Calculated properties

With r²SCAN+rVV10, we obtain for hexagonal La2Ni2I (space group P6_3/mmc) an E_f of -0.76 eV per atom.
With r²SCAN, we obtain for orthorhombic Ca3Au7Si4 (space group Imm2) an E_f of -0.53 eV per atom.
With r²SCAN+rVV10 shifted to the HSE06 gap, we obtain for orthorhombic CsCeNiS3 (space group Cmcm) an a-axis refractive index at 589 nm of 3.30, a n_b(589 nm) of 2.47 and a refractive index n in the crystallographic c direction at λ = 589 nm of 3.14.
Calculations on a neutral W-on-Nb antisite in Ta2NbW5 (space group Pmm2) (32-atom cell) with HSE06 yield a density of states within about 0.4 eV of the Fermi energy of 0.620 states/eV per atom.
With r²SCAN+rVV10, we obtain for orthorhombic Sr2CaAsN (space group Imma) an n-type DOS effective mass of 0.27 m_0, an effective density of states for electrons at room temperature of 3.4e+18 cm^-3, a CB1–CB2 separation of 0.32 eV, a m_h* of 0.44 m_0, an effective hole mass for density of states calculations of 0.48 m_0 and an effective density of states in the valence band at room temperature of 8.4e+18 cm^-3.
With r²SCAN, we obtain for tetragonal MnRh3Al2 (space group P4/mmm) a Bader volume averaged over Mn sites of 10.4 Å³, a Bader volume averaged over Rh sites of 20.1 Å³ and a Bader volume averaged over Al sites of 5.1 Å³.
Calculations on cubic In7AlSb8 (space group F-43m) with r²SCAN+rVV10 and r²SCAN yield a mean LO phonon frequency ω_LO of 23 meV.
With PBEsol, we obtain for rhombohedral TiAlO3 (space group R-3) a volume of 9.5 Å3/atom.
Calculations on orthorhombic Rb3Ti2Cl9 (space group Cmc2_1) with HSE06 yield a largest absolute integrated magnetization in any Ti atomic sphere of 0.80 μB.
With r²SCAN, we obtain for Ni4SbAs3 (space group Cmcm) a shear elastic modulus of 55 GPa and a Young's modulus E of 146 GPa.
Calculations on cubic Rb2KMoF6 (space group Fm-3m) with r²SCAN+U yield a rate of change of the band gap with pressure of 58.1 meV/GPa, a theoretical band-gap deformation potential dE_g/d ln V of -2.30 eV, a theoretical a_V (lowest direct gap) of -2.67 eV, a logarithmic volume derivative of the magnetic moment of 0.01 and a bulk modulus (K) of 39.7 GPa.
With r²SCAN+U, we obtain for WO(PO4) (space group Pna21) a total magnetic moment per atom of 0.14 μB/atom.
With PBE0, we obtain for Cu2CoSnS4 (space group I-42m) (on the r2SCAN structure) a theoretical E_g^dir of 2.24 eV.
Calculations on a self-trapped hole in Ag3NbSe2S2 (space group Cmm2) with r²SCAN+rVV10 (remark: no self-trapped carrier was found) yield a stabilisation energy of the self-trapped state of 0.00 eV.
Calculations on rhombohedral TiNb3O6 (space group R-3) with r²SCAN yield a K_0 of 164 GPa.
With r²SCAN, we obtain for cubic Ba6CeO8 (space group Fm-3m) an average on-site force constant of Ba of 88 N/m, an average on-site force constant of Ce of 303 N/m and an average on-site force constant of O of 76 N/m.
Calculations on KTl2UCl8 (space group P2/m) with r²SCAN+rVV10 yield a Bader volume averaged over K sites of 22.6 Å³, a Bader volume averaged over Tl sites of 32.8 Å³, a Bader volume averaged over U sites of 17.4 Å³ and a Bader volume averaged over Cl sites of 33.2 Å³.
Calculations on Sm3FeAlS7 (space group P63) with r²SCAN yield a NN Al–S separation of 2.23 Å, a NN Fe–S separation of 2.49 Å and a NN Sm–S separation of 2.81 Å.
Calculations on orthorhombic VMoS4 (space group Amm2) (using the WMoS4 cell parameters) with rVV10 yield a wavenumber of the lowest-lying optical phonon at the Brillouin zone centre (negative if imaginary) of 159.1 cm^-1.
With r²SCAN, we obtain for orthorhombic Sc5MoRu6 (space group Immm) a ħω_p of 5.20 eV, a √⟨v_F²⟩ of 6.18 ×10⁵ m/s, a product of electrical resistivity ρ and carrier mean free path λ of 12.0 ×10⁻¹⁶ Ω m², an ω_p,min of 4.82 eV, a largest principal plasma frequency of 5.75 eV and a resistivity scaling figure of merit ρλ for the best axis of 10.2 ×10⁻¹⁶ Ω m².
With r²SCAN+rVV10 and r²SCAN, we obtain for monoclinic LaAs2 (space group P2_1/c) a mean optical dielectric constant of 16.06.
Calculations on monoclinic Ag3PdNi (space group P2/m) (under an applied pressure of 4 GPa) with r²SCAN (remark: doubtful; without LO-TO splitting) yield a highest phonon wavenumber at q = 0 (without LO–TO splitting) of 239 cm^-1.
Calculations on tetragonal AgSnSeS (space group P4mm) with r²SCAN+rVV10 yield a bulk resistivity times mean free path along the axis where the product is largest of 456 ×10⁻¹⁶ Ω m².
With rVV10, we obtain for triclinic VS3 (space group P-1) (+3% shear, axes [100] and [010]) a density of states within about 0.4 eV of the Fermi energy of 0.299 states/eV per atom, a maximum atom-resolved spin moment of 0.926 μB, an energy relative to the unstrained structure of 1.479 meV atom⁻¹ and a shearing stress (τ) of 0.855 GPa.